First-principles data

bridgmanite (MgSiO3) (space group Pnma), interstitial H by r2SCAN with HSE06 band edges => transition level above valence band (+1/-1) 6.03 eV, transition level below conduction band (+1/-1) 1.91 eV
zirconium orthosilicate (ZrSiO4) (space group I41/amd, #141), oxygen–silicon divacancy (V_O–V_Si) by PBE0 (remark: v_O–v_Si(+2) can rearrange into a lower defect; the host may rearrange around v_O–v_Si(+2); the host may rearrange around v_O–v_Si(+1); v_O–v_Si can rearrange into a lower defect) => transition level above valence band (+2/+1) 1.68 eV
Ba3Nb2O2(PO4)4 (space group P-1), interstitial H by HSE06 => transition level above valence band (+1/0) 3.40 eV, transition level below conduction band (+1/0) 1.50 eV
Bi3ScO6 (space group R-3, #148), O vacancy (V_O), Wyckoff site 18f, x = 0.05, y = 0.2, z = 0.39 by DD-RSH-CAM (remark: further charges may be stable) => transition level above valence band (+2/0) 2.53 eV, transition level below conduction band (+2/0) 1.54 eV
LaInGeS4 (space group P21, #4), Sb substitutional on Ge (Sb_Ge) by r2SCAN+rVV10 with HSE06 band edges => transition level above valence band (+1/0) 0.61 eV, transition level below conduction band (+1/0) 1.56 eV, transition level above valence band (0/-1) 0.76 eV, transition level below conduction band (0/-1) 1.41 eV
HgZn2Te3 (space group Cc, #9), Hg vacancy (V_Hg) by r2SCAN+rVV10 with HSE06 band edges => transition level above valence band (0/-1) 0.03 eV, transition level below conduction band (0/-1) 1.41 eV, transition level above valence band (-1/-2) 0.11 eV, transition level below conduction band (-1/-2) 1.33 eV
indium(III) oxide (In2O3) (space group Pbcn, #60), C substitutional on O (C_O), Wyckoff position 8d at (0.15, 0.39, 0.4) by HSE06 (remark: further charges may be stable) => transition level above valence band (+1/0) 2.46 eV, transition level below conduction band (+1/0) 0.01 eV
ordered Ga0.5Al0.5Sb (space group I-42d, #122), Sb on the Ga site (Sb_Ga) by HSE06 => transition level above valence band (+2/+1) 0.45 eV, transition level below conduction band (+2/+1) 0.97 eV, transition level above valence band (+1/0) 0.84 eV, transition level below conduction band (+1/0) 0.58 eV
rutile TiO2 (space group P42/mnm), F on O's site next to a vacancy of O by HSE06 (remark: sensitive to the host's soft mode) => transition level above valence band (+1/0) 3.17 eV, transition level below conduction band (+1/0) 0.22 eV
La2Ag2O2TeSe (space group P4mm, #99), Se vacancy (V_Se) by r2SCAN with HSE06 band edges => transition level above valence band (+2/+1) 0.27 eV, transition level below conduction band (+2/+1) 1.78 eV, transition level above valence band (+1/0) 0.34 eV, transition level below conduction band (+1/0) 1.71 eV, transition level above valence band (0/-1) 1.95 eV, transition level below conduction band (0/-1) 0.10 eV
Dy2OS2 (space group P21/c, #14), O vacancy (V_O) by HSE06 (remark: further charges may be stable; 4f levels left out) => transition level above valence band (+2/+1) 1.78 eV, transition level below conduction band (+2/+1) 1.76 eV, transition level above valence band (+1/0) 2.58 eV, transition level below conduction band (+1/0) 0.96 eV
m-hafnia, Sc–Zr complex (Sc_Hf–Zr_Hf) by HSE06 => transition level above valence band (+1/0) 0.27 eV, transition level below conduction band (+1/0) 5.42 eV, transition level above valence band (0/-1) 0.54 eV, transition level below conduction band (0/-1) 5.15 eV